[DFT (r2SCAN)] tetragonal CsAcTa2O7 in P4/mmm, No. 123: electrons per atom (filled shells, Cs 5p) = 6.0, band centre from the valence band top (filled shells, Cs 5p) = -6.21 eV, electrons per atom (filled shells, Ac 6d) = 1.0, band centre from the valence band top (filled shells, Ac 6d) = -2.65 eV, electrons per atom (filled shells, Ac 5f) = 0.4, band centre from the valence band top (filled shells, Ac 5f) = -2.20 eV
[DFT (r2SCAN)] Ti10Sb7 in P-31m: electrons per atom (filled shells, Ti 3d) = 3.1, band centre from the Fermi level (filled shells, Ti 3d) = -1.77 eV, electrons per atom (filled shells, Sb 5s) = 1.5, band centre from the Fermi level (filled shells, Sb 5s) = -10.60 eV, electrons per atom (filled shells, Sb 5p) = 3.7, band centre from the Fermi level (filled shells, Sb 5p) = -4.06 eV
[DFT (r2SCAN)] monoclinic Sr3Ga4Ge4 in C2/m, No. 12: electrons per atom (filled shells, Ge 4p) = 3.1, band centre from the Fermi level (filled shells, Ge 4p) = -3.24 eV
[DFT (r2SCAN)] tetragonal CuFeAlSe4 in P4122, No. 91: electrons per atom (filled shells, Cu 3d) = 9.7, band centre from the Fermi level (filled shells, Cu 3d) = -2.38 eV, electrons per atom (filled shells, Fe 3d) = 6.5, band centre from the Fermi level (filled shells, Fe 3d) = -3.11 eV, electrons per atom (filled shells, Al 3p) = 1.8, electrons per atom (filled shells, Se 4p) = 4.6
[r2SCAN+rVV10] rhombohedral K2HgGeBr6 in R3, No. 146: electrons per atom (filled shells, Ge 4p) = 1.7, electrons per atom (filled shells, Br 4p) = 5.5, band centre from the valence band top (filled shells, Br 4p) = -2.33 eV
[DFT (r2SCAN)] tetragonal TiTa in P4/nmm, No. 129: electrons per atom (filled shells, Ti 3d) = 2.9, band centre from the Fermi level (filled shells, Ti 3d) = -1.13 eV, electrons per atom (filled shells, Ta 5d) = 4.1, band centre from the Fermi level (filled shells, Ta 5d) = -1.70 eV
[DFT (r2SCAN)] monoclinic Ag2Sc2NpS6 in C2/m, No. 12: electrons per atom (filled shells, Ag 4d) = 9.8, band centre from the valence band top (filled shells, Ag 4d) = -3.25 eV, electrons per atom (filled shells, Sc 3d) = 1.6, electrons per atom (filled shells, Np 6d) = 2.4, electrons per atom (filled shells, Np 5f) = 4.0, band centre from the valence band top (filled shells, Np 5f) = -0.66 eV
[DFT (r2SCAN)] hexagonal Hf3Zr3FeSn2 in P-62m, No. 189: electrons per atom (filled shells, Sn 5s) = 1.3, band centre from the Fermi level (filled shells, Sn 5s) = -8.03 eV, electrons per atom (filled shells, Sn 5p) = 3.0, band centre from the Fermi level (filled shells, Sn 5p) = -2.97 eV
[DFT (r2SCAN)] triclinic Cs2U3Po2O14 in P-1, No. 2: electrons per atom (filled shells, Cs 5p) = 5.9, band centre from the valence band top (filled shells, Cs 5p) = -6.24 eV, electrons per atom (filled shells, U 6d) = 1.7, band centre from the valence band top (filled shells, U 6d) = -3.22 eV, electrons per atom (filled shells, U 5f) = 2.5, band centre from the valence band top (filled shells, U 5f) = -1.79 eV
[r2SCAN+rVV10] monoclinic Rb2K3NaCl6 in C2/m, No. 12: electrons per atom (filled shells, Rb 4p) = 6.0, band centre from the valence band top (filled shells, Rb 4p) = -8.09 eV, electrons per atom (filled shells, K 3p) = 6.0, band centre from the valence band top (filled shells, K 3p) = -10.90 eV, electrons per atom (filled shells, Cl 3p) = 5.8, band centre from the valence band top (filled shells, Cl 3p) = -0.47 eV
[DFT (r2SCAN)] monoclinic Sc2Pd3Ag4 in C2/m, No. 12: electrons per atom (filled shells, Sc 3d) = 1.8, band centre from the Fermi level (filled shells, Sc 3d) = -2.46 eV, electrons per atom (filled shells, Pd 4d) = 9.4, band centre from the Fermi level (filled shells, Pd 4d) = -2.90 eV, electrons per atom (filled shells, Ag 4d) = 9.8, band centre from the Fermi level (filled shells, Ag 4d) = -5.04 eV
[DFT (r2SCAN)] hexagonal Pd5AgGa3 in P63/mcm, No. 193: electrons per atom (filled shells, Pd 4d) = 9.3, band centre from the Fermi level (filled shells, Pd 4d) = -3.25 eV, electrons per atom (filled shells, Ag 4d) = 9.8, band centre from the Fermi level (filled shells, Ag 4d) = -5.13 eV, electrons per atom (filled shells, Ga 4s) = 1.2, band centre from the Fermi level (filled shells, Ga 4s) = -7.08 eV